When InMg2La [Fm-3m] is calculated with r²SCAN, the magnetic moment is 0.00 μB/formula unit.
We ran HSE06+D3 on SnSbSe2F [C2/m] and found that its magnetic moment is 0.00 μB/formula unit.
We ran r2SCAN+rVV10 on SbSeS5 [P1] and found that its magnetic moment is 0.00 μB/formula unit.
We ran r²SCAN on Zn3LaAs3 [Pnma] and found that its magnetic moment is 0.00 μB/formula unit.
We ran r²SCAN on Y2C [P-3m1] and found that its magnetic moment is 0.00 μB/formula unit.
When LaLi3Sb2 [P-3m1] is calculated with HSE06, the magnetic moment is 0.00 μB/formula unit.
When AgLi3S2 [P42/mcm] is calculated with r²SCAN, the magnetic moment is 0.00 μB/formula unit.
We ran r2SCAN+U on Al5Fe3O12 [C2/m] and found that its magnetic moment is 0.00 μB/formula unit.
We ran r2SCAN+rVV10 on Mg2BaLi2Si2 [R-3m] and found that its magnetic moment is 0.00 μB/formula unit.
We ran HSE06 on L21 AlCo2Cr and found that its magnetic moment is 3.00 μB/formula unit.
When Fe2CsP2 [I4/mmm] is calculated with r2SCAN+rVV10, the magnetic moment is 0.00 μB/formula unit.
When Cr4LuSi2 [Pnnm] is calculated with r²SCAN, the magnetic moment is 0.00 μB/formula unit.
We ran HSE06+D3 on BaO [Cmcm] and found that its magnetic moment is 0.00 μB/formula unit.
We ran LDA on Sr8Ir4CoPt3 [R3m] (remark: another spin order may be lower) and found that its magnetic moment is 1.98 μB/formula unit.
We ran r²SCAN on Pt9RhSc2 [P4/mmm] and found that its magnetic moment is 2.47 μB/formula unit.
When CuSrTeF [P4/nmm] is calculated with HSE06, the magnetic moment is 0.00 μB/formula unit.
We ran PBE+U on Mn4Ni3CoO12 [C2/m] (remark: another spin order may be lower) and found that its magnetic moment is 3.0 μB/formula unit.
We ran r²SCAN on Zn3Rh2Ba [Cmcm] and found that its magnetic moment is 0.00 μB/formula unit.
We ran r²SCAN on Sn2PdNb2 [Pnma] (remark: the magnetic order is undecided) and found that its magnetic moment is 0.48 μB/formula unit.
When Zr7Ta8ReC16 [P-1] is calculated with PBEsol, the magnetic moment is 0.00 μB/formula unit.
We ran HSE06 on OsScSr2O6 [C2/m] and found that its magnetic moment is 0.00 μB/formula unit.
We ran r²SCAN on Al3Mn2 [P4132] and found that its magnetic moment is 0.00 μB/formula unit.
When PuIn2CuO8 [P-1] is calculated with r2SCAN+U, the magnetic moment is 0.00 μB/formula unit.
We ran LDA on CoMgC4N4Se4 [I-4] (remark: another spin order may be lower) and found that its magnetic moment is 3.00 μB/formula unit.
We ran PBE on NbHoBS [P63mc] (remark: 4f moments left out) and found that its magnetic moment is 0.00 μB/formula unit.
When 2H-VSe2 [P63/mmc] is calculated with LDA (remark: other calculations of this phase find no net moment), the magnetic moment is 0.55 μB/formula unit.
When BaPb2H2(CO3)2 [R-3m] is calculated with r2SCAN+rVV10, the magnetic moment is 0.00 μB/formula unit.
We ran HSE06 on CsMnOsO6 [P312] (remark: another spin order may be lower) and found that its magnetic moment is 4.00 μB/formula unit.
We ran r2SCAN+rVV10 on GaMg2AgS4 [Pmn21] and found that its magnetic moment is 0.00 μB/formula unit.
When InCuTi2 [P4/mmm] is calculated with PBEsol, the magnetic moment is 0.46 μB/formula unit.
When CdSc2Se4 [Fd-3m] is calculated with r2SCAN+rVV10, the magnetic moment is 0.00 μB/formula unit.
When AlAgCo2 [P4/mmm] is calculated with PBEsol (remark: another spin order may be lower), the magnetic moment is 2.06 μB/formula unit.